Na3AlAs2 [Ibam] by r2SCAN meta-GGA → rms displacement at 298 K (Na, a) 0.171 Å, rms displacement at 298 K (Na, b) 0.167 Å, rms displacement at 298 K (Na, c) 0.189 Å, rms displacement at 298 K (Al, a) 0.114 Å, rms displacement at 298 K (Al, b) 0.108 Å, rms displacement at 298 K (Al, c) 0.105 Å
monoclinic Ag2Cr2NiSe6 [No. 12] by r2SCAN meta-GGA → mean on site force constant (Ag) 33 N/m, mean on site force constant (Ni) 188 N/m, mean on site force constant (Cr) 151 N/m, mean on site force constant (Se) 106 N/m
orthorhombic BRhTa [No. 63] by r2SCAN meta-GGA → resistivity times mean free path along worst axis 23.5 ×10⁻¹⁶ Ω m², spin polarisation of current 12 %
monoclinic NpRb3Se4 [No. 13] by r2SCAN+rVV10 → energy above hull 57 meV/atom, cohesive energy 3.70 eV/atom, density 4.86 g/cm³, formation energy with spin-orbit coupling -1.433 eV/atom